First-principles data

[DFT (PBEsol)] TaRhCo2 in P4/mmm: unit cell volume (4 atoms) = 49.99 Å³